compound  space group  method  total magnetic moment per atom [μB per atom]
Fe₂Pd₅Pt₄  P2/m, No. 10  r2SCAN meta-GGA  0.86